Simulation summary

DFT-r2SCAN gives TaIr5Al4 (P4/mmm) a states at the Fermi level per eV per atom of its element (Ta 5d) of 0.61, a states at the Fermi level per eV per atom of its element (Ir 5d) of 0.14 and a states at the Fermi level per eV per atom of its element (Al 3p) of 0.051.
DFT-r2SCAN predicts that MnZn8 (I4/mmm) has a mean Bader basin volume (Mn) of 13.0 Å³ and a mean Bader basin volume (Zn) of 14.2 Å³.
DFT-r2SCAN predicts that Zr4NbNi5Sn5 (R3m) has a mean Bader basin volume (Zr) of 15.0 Å³, a mean Bader basin volume (Nb) of 16.4 Å³, a mean Bader basin volume (Ni) of 16.9 Å³ and a mean Bader basin volume (Sn) of 24.1 Å³.
DFT-PBEsol gives InGaTe (P3m1) a density of states within about 0.2 eV of the Fermi level of 0.334 states/eV per atom and a mean Fermi velocity of 8.682 10⁵ m/s.
DFT-r2SCAN predicts that La6GaSn (P4/mmm) (remark: metallic, and in good metals electrons carry most of the heat) has a bulk over shear modulus of 1.81, a longitudinal sound speed of 3.27 km/s, a transverse sound speed of 1.84 km/s, a mean sound speed of 2.05 km/s, a Debye temperature of 194 K and a minimum lattice thermal conductivity of 0.39 W/(m K).
r²SCAN+rVV10 with HSE06 band edges gives monolayer GaGeTe stacked on monolayer MoSe2 an electron barrier from the lower sheet into the upper of 0.0428 eV.
r²SCAN+rVV10 shifted to the HSE06 gap gives K3PaSn2Te6 (C2/m) a computed onset above band gap of 0.34 eV, an onset of direct absorption at 10 per μm of 2.14 eV, a direct absorption at 589 nm of 8.3 per μm and an efficiency of an ideal solar cell 0.5 μm thick by direct absorption of 20.7 %.
r²SCAN+rVV10 predicts that Ag4IBrCl2 (I-4) has a field gradient Vzz (Ag) of -1.67 ×10²¹ V/m², a field gradient's asymmetry (Ag) of 0.28, a field gradient Vzz (I) of 1.42 ×10²¹ V/m², a field gradient's asymmetry (I) of 0.00, a quadrupole coupling size (I) of 23.6 MHz and a highest NQR line (I) of 7.07 MHz.
DFT-r2SCAN gives LiAlAs2O7 (C2) a highest phonon frequency of 1042 cm-1, a highest longitudinal phonon frequency at gamma of 1042 cm-1, a mean phonon frequency of 443 cm-1, a Debye temperature of the mean phonon frequency of 850 K, a widest phonon gap of 147 cm-1 and a zero point energy of 82.4 meV/atom.
DFT-r2SCAN gives Am2(CN2)3 (C2/m) a net magnetic moment of 1.09 μB/atom.
DFT-r2SCAN predicts that RbPdAlF6 (Pnma) has an electron mass (along b) of 27 m_e and an electron mass (along c) of 38 m_e.
DFT (LDA) predicts that InGa3As3Sb (P3m1) has a computed band gap of 0.00 eV.
r²SCAN+rVV10 predicts that Bi2SeS2 (R-3m) has an energy above hull of 42 meV/atom, a cohesive energy of 3.20 eV/atom, a density of 6.86 g/cm³ and a formation energy with spin-orbit coupling of -0.284 eV/atom.
DFT-r2SCAN predicts that Mg6Pb2Ge (Immm) has an energy above hull of 12 meV/atom, a cohesive energy of 2.42 eV/atom, a density of 4.71 g/cm³ and a formation energy with spin-orbit coupling of -0.233 eV/atom.
DFT-r2SCAN predicts that CuMgP2O7 (C2) has a shear modulus of 58.4 GPa, a Young's modulus of 151 GPa, a Poisson ratio of 0.29, a density of 3.69 g/cm³, a hydrostatic bulk modulus of 113 GPa and a universal anisotropy index of 0.91.
DFT-r2SCAN predicts that ordered Zr0.2Ti0.8Ir (P4/mmm) has a resistivity times mean free path along worst axis of 12.8 ×10⁻¹⁶ Ω m².